{"compound": "Ti3Cr2C2N3", "space_group": "I4mm", "system": "at 8 GPa", "method": "LDA", "density of states N(E) averaged over approximately EF ± 0.2 eV [states/eV per atom]": 0.514, "spin polarization near the Fermi level [%]": 8.29, "highest spin moment of any atom [μ_B]": 2.054}